At the PET-OMat-S (machine-learned potential) level, SnGe6SeS4Te2 in Imm2 shows a maximum phonon frequency at Γ (simulation cell) of 263.2 cm-1.

According to HSE06, monoclinic ZrTi2Pt3GeSi2 in No. 8 has a maximum phonon frequency at Γ (simulation cell) of 361.8 cm-1 and a mixing energy relative to Ti3Pt3GeSi2 and Zr3Pt3GeSi2 in the Imm2 structure of 11.96 meV per atom.

According to PET-OMat-S (machine-learned potential), NdReGe in P4/nmm has a maximum phonon frequency at Γ (simulation cell) of 219.6 cm-1.

At the PBEsol level, tetragonal PdTl2Br5Cl in No. 107 shows a maximum phonon frequency at Γ (simulation cell) of 317.4 cm-1.

According to PBEsol, tetragonal scandium(III) oxide in No. 114 has a maximum phonon frequency at Γ (simulation cell) of 721.1 cm-1.

At the PBEsol level, monoclinic Zn3SO2 in No. 6 shows a maximum phonon frequency at Γ (simulation cell) of 521.3 cm-1 and a mixing energy relative to ZnO and ZnS in the R3m structure of 92.84 meV per atom.

According to PET-OMat-S (machine-learned potential), tetragonal Y4Co2Pt2BC in No. 139 has a maximum phonon frequency at Γ (simulation cell) of 823.8 cm-1.

At the HSE06 level, Li2ThGeS4 in P2/m shows a maximum phonon frequency at Γ (simulation cell) of 312.1 cm-1.

According to LDA, monoclinic Ba2ZnO2BrCl in No. 8 has a maximum phonon frequency at Γ (simulation cell) of 704.1 cm-1 and a mixing energy relative to Ba2ZnO2Cl2 and Ba2ZnO2Br2 in the C2/m structure of 5.219 meV per atom.

At the PBEsol level, tetragonal Ba2Al2O5 in No. 121 shows a maximum phonon frequency at Γ (simulation cell) of 829.4 cm-1.

According to HSE06, monoclinic ordered In0.25Ga0.75P0.5Sb0.5 in No. 5 has a maximum phonon frequency at Γ (simulation cell) of 354.0 cm-1 and a mixing energy relative to In2PSb and Ga2PSb in the I-42d structure of 10.71 meV per atom.

According to r2SCAN+D3(BJ), tetragonal magnesia in No. 136 has a maximum phonon frequency at Γ (simulation cell) of 631.1 cm-1.